Within r2SCAN meta-GGA, CuTaAl6 (P4/mmm) is found to have a phonon-induced electrical resistivity parallel to the basal plane at 300 K of 23.34 μΩ cm, a phonon-induced electrical resistivity in the c direction at 300 K of 30.01 μΩ cm, a total EPC strength λ of 0.851 and an electron mean free path at 300 K of 4.627 nm.
Within r2SCAN meta-GGA, AlHfZn (I4mm) (on the lattice of MgHfZn) is found to have a phonon-induced electrical resistivity parallel to the basal plane at 300 K of 24.26 μΩ cm, a phonon-induced electrical resistivity in the c direction at 300 K of 38.35 μΩ cm, a total EPC strength λ of 0.599 and an electron mean free path at 300 K of 4.778 nm.
Within r2SCAN meta-GGA, LaNi2Sn (R-3m) is found to have a phonon-induced electrical resistivity parallel to the basal plane at 300 K of 24.27 μΩ cm, a phonon-induced electrical resistivity in the c direction at 300 K of 87.12 μΩ cm, a total EPC strength λ of 0.586 and an electron mean free path at 300 K of 4.249 nm.
Within r2SCAN meta-GGA, NbRu5Al4 (P4/mmm) is found to have a phonon-induced electrical resistivity parallel to the basal plane at 300 K of 10.57 μΩ cm, a phonon-induced electrical resistivity in the c direction at 300 K of 29.92 μΩ cm, a total EPC strength λ of 0.351 and an electron mean free path at 300 K of 9.882 nm.